Calculated properties

According to r2SCAN, RaSbO2Cl [Cmcm] has an E(VB) − E(VB−1) of 1.18 eV. At the r²SCAN+rVV10 level, BaSb2S4 [P2_1/c] shows an E(VB) − E(VB−1) of 0.00 eV. According to r²SCAN+rVV10, KBi [P2_1/c] has an E(VB) − E(VB−1) of 0.00 eV. At the r²SCAN+rVV10 level, Bi2HfS5 [Cmcm] shows an E(VB) − E(VB−1) of 0.36 eV. At the r2SCAN level, KInCr2O8 [R-3] shows an E(VB) − E(VB−1) of 0.00 eV. According to r2SCAN, CsNbN2 [Fd-3m] has an E(VB) − E(VB−1) of 0.00 eV. According to r2SCAN, BiZnO2F [P4mm] has an E(VB) − E(VB−1) of 1.43 eV. At the r2SCAN level, Bi2O2(SO3) [P1] shows an E(VB) − E(VB−1) of 1.23 eV.